First-principles data

cotunnite (lead chloride) (PbCl2) (Pnma), at 2 GPa / PET-OMAD-S (machine-learned potential) / lowest optical phonon at the zone centre (negative if imaginary): 25.00 cm⁻¹ / mean linear thermal expansion coefficient at 300 K: 21.24 10⁻⁶/K / mean Grüneisen parameter at 300 K: 1.539 / heat capacity at constant pressure at 300 K: 74.46 J/(mol K) / entropy at 298.15 K: 129.75 J/(mol K); vs lab value: PbCl2 (Pnma) at ambient pressure: linear thermal expansion coefficient 31 10⁻⁶/K (293 to 393 K), heat capacity 75.6 J/(mol K) (273 K), standard entropy 32.6 cal/(mol K) (single crystal, 298 K)
Nb-Rh compound Nb3Rh (Pm-3n) / r2SCAN / lowest optical phonon at the zone centre (negative if imaginary): 110.5 cm⁻¹ / mean linear thermal expansion coefficient at 300 K: 5.633 10⁻⁶/K / mean Grüneisen parameter at 300 K: 1.540 / heat capacity at constant pressure at 300 K: 97.28 J/(mol K) / entropy at 298.15 K: 132.32 J/(mol K)